Within LDA, Ir₆BeGa₄Al (P4mm, #99) is found to have a unit cell volume of 155.0 Å³ and a number of atoms in the cell of 12.

Within PBE, Hg₂SSe (R3m, #160) (remark: doubtful) is found to have a unit cell volume (hexagonal axes, 12 atoms) of 346.7 Å³.

TaS2 (P42/mnm) was studied in HISS, where its unit cell volume equals 119.3 Å³ and its number of formula units Z equals 2.

Ba₂FeVO₆ (P4/mmm, #123) was studied in CHGNet 0.3.0 (machine-learned potential), where its unit cell volume equals 131.3 Å³ and its number of atoms in the cell equals 10.

Na₄BaBi₂ (R3̄m, #166) was studied in vdW-DF-cx, where its unit cell volume (hexagonal axes) equals 694.8 Å³ and its number of formula units Z equals 3.

B19 TiPt (Pmma) was studied in HSE12s+SOC, where its unit cell volume equals 60.72 Å³ and its number of formula units Z equals 2.

Li₃LaTi₂Nb₂O₁₂ (R3, #146) was studied in HSE06, where its unit cell volume (hexagonal axes, 120 atoms) equals 1291 Å³.

Within revPBE, ZrSiS (P4/nmm, #129) is found to have a unit cell volume (Z = 2) of 104.3 Å³.